PBE predicts that hexagonal niobium arsenide (P63/mmc, #194) has a volume of the conventional unit cell of 70.67 Å³, a number of atoms in the cell of 4 and a volume per atom of 17.67 Å³. PBE gives wurtz-stannite Li2CdGeO4 a volume of the conventional unit cell (Z = 2) of 194.1 Å³ and a volume per atom of 12.13 Å³. r2SCAN predicts that triclinic Ag3B2 (P-1, #2) has a volume of the conventional unit cell (Z = 16) of 1066 Å³. PBEsol gives orthorhombic Ti2In (Cmcm, #63) a volume of the conventional unit cell of 214.9 Å³ and a number of formula units Z of 4. HSE06 predicts that rhombohedral ordered LiLuPdSi0.5Ge0.5 (R3m, #160) has a volume of the conventional unit cell (hexagonal axes, 24 atoms) of 389.6 Å³. r2SCAN predicts that Sr2Ni4ZnSb3 (P-4m2) has a volume of the conventional unit cell of 196.9 Å³, a number of atoms in the cell of 10 and a volume per atom of 19.69 Å³. r2SCAN predicts that orthorhombic Ce3UB3C5 (Pmm2, #25) has a volume of the conventional unit cell (12 atoms) of 153.6 Å³. r2SCAN predicts that rhombohedral Ir4Fe (R-3m, #166) has a volume of the conventional unit cell (hexagonal axes) of 208.0 Å³ and a number of atoms in the cell of 15. r2SCAN predicts that hexagonal U5Si3O (P63/mcm, #193) has a volume of the conventional unit cell of 360.9 Å³, a number of atoms in the cell of 18 and a volume per atom of 20.05 Å³. PBEsol predicts that PdCo2AuIn6 (Pm) has a volume of the conventional unit cell of 188.5 Å³ and a number of atoms in the cell of 10. r2SCAN+rVV10 predicts that monoclinic BaIr2Se4 (P2/m, #10) has a volume of the conventional unit cell (7 atoms) of 174.8 Å³. PET-OMAD-S (machine-learned potential) predicts that hexagonal zirconium nitride (P63/mmc, #194) has a volume of the conventional unit cell (4 atoms) of 49.01 Å³. PBEsol predicts that Ga2S2Te (I41md) has a volume of the conventional unit cell (20 atoms) of 504.2 Å³. PBEsol gives rhombohedral Pb2GeSn (R-3m, #166) a volume of the conventional unit cell (hexagonal axes) of 836.1 Å³ and a number of formula units Z of 6. PBE+D3(BJ) predicts that MoReTe4 (P-6m2) has a volume of the conventional unit cell of 145.3 Å³ and a number of formula units Z of 1. PET-OMat-S (machine-learned potential) gives monoclinic Sn4S2SeTe (C2/m, #12) a volume of the conventional unit cell of 440.2 Å³, a number of formula units Z of 2 and a volume per atom of 27.51 Å³. PET-OMAD-S (machine-learned potential) gives rhombohedral KAsTe2 (R3m, #160) a volume of the conventional unit cell (hexagonal axes, Z = 3) of 379.1 Å³. PET-OMAD-S (machine-learned potential) predicts that tetragonal V5RuGe2 (P-4m2, #115) has a volume of the conventional unit cell (Z = 1) of 104.0 Å³ and a volume per atom of 12.99 Å³. LAK gives orthorhombic HfTi2O (Cmmm, #65) a volume of the conventional unit cell (Z = 2) of 120.4 Å³ and a volume per atom of 15.05 Å³. r2SCAN+U predicts that Ca4Mn3O7 (C2/m) has a volume of the conventional unit cell (Z = 2) of 351.7 Å³. r2SCAN+U predicts that trigonal NaCaPuF6 (P3, #143) has a volume of the conventional unit cell of 116.9 Å³ and a number of atoms in the cell of 9. mBEEF predicts that YAlF6 (Fm-3m) has a volume of the conventional unit cell of 502.3 Å³, a number of atoms in the cell of 32 and a volume per atom of 15.70 Å³. r2SCAN+rVV10 gives rhombohedral Pd4Cu3H3 (R3, #146) a volume of the conventional unit cell (hexagonal axes) of 305.4 Å³, a number of formula units Z of 3 and a volume per atom of 10.18 Å³. LDA predicts that rhombohedral cesium germanium iodide (R3m, #160) (remark: doubtful) has a volume of the conventional unit cell (hexagonal axes, 15 atoms) of 567.3 Å³.